Calculated properties

## CdPb5O6, freestanding sheet
hybrid DFT (HSE06) results
remark: doubtful
ionization energy: 5.1 eV

## Sr2ZnO3(001) surface (space group C2/c), d_slab = 17.7 Å
DFT (r2SCAN) results
surface electron affinity (EA): 1.9 eV

## R32 Ni3Se2(10-11) on Pnma PtSi(100)
r2SCAN+rVV10 results
work of interfacial separation: 1.60 J/m²
shortest interfacial contact distance: 2.17 Å
contact potential difference: -0.56 eV

## xenotime YPO4 (space group I41/amd), holes
HSE06 + spin-orbit coupling results
thermopower at 900 K for a doping level of 1e+18 cm⁻³: 864 μV/K
thermopower at 900 K for a doping level of 1e+19 cm⁻³: 665 μV/K
thermopower at 900 K for a doping level of 1e+20 cm⁻³: 468 μV/K
thermopower at 900 K for a doping level of 1e+21 cm⁻³: 276 μV/K

## Sr3SiCl2 (space group Immm)
r2SCAN+rVV10 results
Si-site Vzz: -1.41 ×10²¹ V/m²
EFG asymmetry parameter η at the Si site: 0.47
Cl-site Vzz: 1.22 ×10²¹ V/m²
EFG asymmetry parameter η at the Cl site: 0.39
magnitude of CQ(Cl): 2.41 MHz
maximum chlorine nuclear quadrupole resonance (NQR) frequency: 1.24 MHz

## Y2Se3 (yttrium(III) selenide) (space group C2/m), neutral V_Se (site 2 of 2), periodic cell with 30 atoms
DFT (r2SCAN) results
remark: doubtful: the moment doesn't fit the electron count, so bands are partly filled on this k-mesh
total magnetic moment per cell: 1.216 μB
largest on-site spin moment: 0.079 μB

## CsNp(PO4)2 (space group P-3)
r2SCAN+U results
per-atom electron population of the occupied P(3p) states: 1.0
normalized first moment of the occupied P 3p projected density of states about the VBM: -4.87 eV
per-atom electron population of the occupied O(2p) states: 4.9
normalized first moment of the occupied O 2p projected density of states about the VBM: -2.73 eV

## LiSr3TaO6 (space group R-3c), neutral V_Li, periodic cell with 44 atoms
DFT (r2SCAN) results
total magnetic moment per cell: 1 μB
largest on-site spin moment: 0.120 μB

## Zr4RhCu (space group I422)
DFT (r2SCAN) results
small-sphere absorption in water over the 400–700 nm range: 15 μm²/μm³
small-sphere absorption in water over the 700–1350 nm range: 4.0 μm²/μm³

## WNiP8 (space group P-31c)
DFT (r2SCAN) results
G-modulus: 116 GPa
Young modulus: 278 GPa
Poisson's ratio: 0.20
volumetric mass density: 5.53 g/cm^3
B: 153 GPa
universal anisotropy index (5G_V/GR + KV/KR − 6): 0.35

## SrNi2P2 (space group I4/mmm)
WC results
density of states within about 0.2 eV of the Fermi energy: 0.631 states/eV per atom

## Na2TlCrCl8 (space group P2/m)
r2SCAN+U+rVV10 results
Nv at 300 K: 4.3e+20 per cm³
energy offset ΔE to the next same-spin valence band: 0.18 eV
energy separation between the spin-up and spin-down valence-band maxima: 0.31 eV

## Ca2Mo3O8 (space group P-1)
r2SCAN+U results
mean Ca on-site force constant: 123 N/m
mean Mo on-site force constant: 422 N/m
mean O on-site force constant: 199 N/m

## RbSbO2(010) surface (space group C2/c), Rb-terminated, with Sb beneath
DFT (r2SCAN) results
surface relaxation Δz of the outer Rb atoms (relative to the slab center, outward positive): -0.07 Å

## CrVMo2O6(11-20) surface (space group R3), O-terminated, with O and O beneath
r2SCAN+U results
surface energy averaged over both terminations: 1.79 J/m²
energy of occupied surface states above the valence band maximum: 0.68 eV
average isotropic surface stress (positive = tensile): 1.1 N/m

## ordered Cd0.5Zn0.5S(010) surface (space group Pmc2_1), d_slab = 13.8 Å
r2SCAN+D3(BJ) results
surface ionization energy: 6.1 eV